Calculations on Ba₄Bi₃InO₁₂ in #229 with r²SCAN (remark: metallic, and in good metals electrons carry most of the heat) yield a B/G ratio of 1.69, a v_l of 5.36 km s⁻¹, a transverse elastic wave velocity v_t of 3.08 km s⁻¹, a Debye-averaged speed of sound of 3.43 km s⁻¹, a T_Debye of 405 K and a minimal lattice thermal conductivity (k_min) of 1.0 W m⁻¹ K⁻¹.
Calculations on Mn₂RhTe₆ in #162 with r²SCAN+rVV10 (remark: metallic, and in good metals electrons carry most of the heat) yield a B/G ratio of 2.32, a v_l of 3.00 km s⁻¹, a transverse elastic wave velocity v_t of 1.57 km s⁻¹, a Debye-averaged speed of sound of 1.75 km s⁻¹, a T_Debye of 177 K and a minimal lattice thermal conductivity (k_min) of 0.39 W m⁻¹ K⁻¹.
Calculations on La2RuPt in P4/mmm with r²SCAN (remark: metallic, and in good metals electrons carry most of the heat) yield a B/G ratio of 4.30, a v_l of 3.50 km s⁻¹, a transverse elastic wave velocity v_t of 1.48 km s⁻¹, a Debye-averaged speed of sound of 1.67 km s⁻¹, a T_Debye of 174 K and a minimal lattice thermal conductivity (k_min) of 0.44 W m⁻¹ K⁻¹.
With r²SCAN, we obtain for AgGaGeS₄ in #82 a B/G ratio of 2.14, a v_l of 4.07 km s⁻¹, a transverse elastic wave velocity v_t of 2.18 km s⁻¹, a Debye-averaged speed of sound of 2.44 km s⁻¹, a T_Debye of 256 K and a minimal lattice thermal conductivity (k_min) of 0.58 W m⁻¹ K⁻¹.
Calculations on Gd₂Cu(SO₄)₂(TeO₃)₂ in #2 with r²SCAN yield a B/G ratio of 1.69, a v_l of 4.35 km s⁻¹, a transverse elastic wave velocity v_t of 2.51 km s⁻¹, a Debye-averaged speed of sound of 2.78 km s⁻¹, a T_Debye of 347 K and a minimal lattice thermal conductivity (k_min) of 0.91 W m⁻¹ K⁻¹.
With r²SCAN, we obtain for V₆CoGa in #200 (remark: metallic, and in good metals electrons carry most of the heat) a B/G ratio of 2.12, a v_l of 6.88 km s⁻¹, a transverse elastic wave velocity v_t of 3.70 km s⁻¹, a Debye-averaged speed of sound of 4.13 km s⁻¹, a T_Debye of 526 K and a minimal lattice thermal conductivity (k_min) of 1.5 W m⁻¹ K⁻¹.
With r²SCAN, we obtain for TbB₁₂ in #225 (remark: metallic, and in good metals electrons carry most of the heat) a B/G ratio of 1.05, a v_l of 10.6 km s⁻¹, a transverse elastic wave velocity v_t of 6.84 km s⁻¹, a Debye-averaged speed of sound of 7.51 km s⁻¹, a T_Debye of 1113 K and a minimal lattice thermal conductivity (k_min) of 3.3 W m⁻¹ K⁻¹. Experimentally, it has a Debye temperature of 1245 K.
Calculations on BaMnP₂S₈ in #147 with r²SCAN yield a B/G ratio of 1.27, a v_l of 4.73 km s⁻¹, a transverse elastic wave velocity v_t of 2.94 km s⁻¹, a Debye-averaged speed of sound of 3.24 km s⁻¹, a T_Debye of 346 K and a minimal lattice thermal conductivity (k_min) of 0.76 W m⁻¹ K⁻¹.
With r²SCAN, we obtain for Y₃Mg₃Ag₂Zn in #189 (remark: metallic, and in good metals electrons carry most of the heat) a B/G ratio of 2.48, a v_l of 4.35 km s⁻¹, a transverse elastic wave velocity v_t of 2.23 km s⁻¹, a Debye-averaged speed of sound of 2.49 km s⁻¹, a T_Debye of 260 K and a minimal lattice thermal conductivity (k_min) of 0.60 W m⁻¹ K⁻¹.
With r²SCAN, we obtain for CeAg₃F₇ in #8 a B/G ratio of 4.87, a v_l of 3.21 km s⁻¹, a transverse elastic wave velocity v_t of 1.29 km s⁻¹, a Debye-averaged speed of sound of 1.46 km s⁻¹, a T_Debye of 172 K and a minimal lattice thermal conductivity (k_min) of 0.50 W m⁻¹ K⁻¹.
Calculations on SrTiTeO₆ in #163 with r²SCAN yield a B/G ratio of 2.18, a v_l of 5.91 km s⁻¹, a transverse elastic wave velocity v_t of 3.16 km s⁻¹, a Debye-averaged speed of sound of 3.52 km s⁻¹, a T_Debye of 436 K and a minimal lattice thermal conductivity (k_min) of 1.2 W m⁻¹ K⁻¹.
Calculations on Sr₂CaSbO₆ in #14 with r²SCAN yield a B/G ratio of 2.11, a v_l of 6.08 km s⁻¹, a transverse elastic wave velocity v_t of 3.28 km s⁻¹, a Debye-averaged speed of sound of 3.66 km s⁻¹, a T_Debye of 449 K and a minimal lattice thermal conductivity (k_min) of 1.2 W m⁻¹ K⁻¹.